Computed values

r2SCAN run on Rb2H4AsPO8 (C2) finished: V/N = 13.7 Å³ per atom
r2SCAN run on ZnNi7Fe4 (P-1) finished: V/N = 11.2 Å³ per atom
r2SCAN run on BeZn3O4 (I-42m), at 5 GPa finished: V/N = 10.0 Å³ per atom
PBEsol run on PbSeS (P2_12_12), SL with (m, n) = (2, 2) finished: V/N = 29.0 Å³ per atom